compound  space group  method  remark  result
TaNiRuCu  No. 47  DFT-r2SCAN  -  elastic constant (C44) 134 GPa; elastic constant (C55) 144 GPa; elastic constant (C66) 151 GPa
AgZn5  No. 189  DFT-r2SCAN  -  elastic constant (C11) 171 GPa; elastic constant (C12) 56.4 GPa; elastic constant (C13) 68.3 GPa; elastic constant (C33) 183 GPa; elastic constant (C44) 60.2 GPa
K3NaFeCl6  No. 12  r²SCAN+U+rVV10  elastically unstable  elastic constant (C11) 34.5 GPa; elastic constant (C12) 9.5 GPa; elastic constant (C13) 7.9 GPa; elastic constant (C22) 29.3 GPa; elastic constant (C23) 12.8 GPa; elastic constant (C33) 32.1 GPa
CaFe2O4-type strontium scandate  -  DFT-r2SCAN  -  elastic constant (C11) 253 GPa; elastic constant (C12) 75.3 GPa; elastic constant (C13) 99.4 GPa; elastic constant (C22) 327 GPa; elastic constant (C23) 100 GPa; elastic constant (C33) 275 GPa
K3Y(BO3)2  No. 58  DFT-r2SCAN  -  elastic constant (C44) 60.3 GPa; elastic constant (C55) 3.5 GPa; elastic constant (C66) 3.9 GPa
Ti4Nb4Mo3  No. 12  DFT-r2SCAN  -  elastic constant (C11) 216 GPa; elastic constant (C12) 157 GPa; elastic constant (C13) 136 GPa; elastic constant (C22) 221 GPa; elastic constant (C23) 137 GPa; elastic constant (C33) 206 GPa
Ag3VSe3S  R3m  r²SCAN+rVV10 and r²SCAN  -  elastic constant (C11) 33.2 GPa; elastic constant (C12) 16.6 GPa; elastic constant (C13) 22.5 GPa; elastic constant (C33) 35.7 GPa; elastic constant (C44) 12.8 GPa; elastic constant (C14) 5.6 GPa
PbTi2O6  No. 12  DFT-r2SCAN  -  elastic constant (C11) 243 GPa; elastic constant (C12) 122 GPa; elastic constant (C13) 102 GPa; elastic constant (C22) 316 GPa; elastic constant (C23) 103 GPa; elastic constant (C33) 238 GPa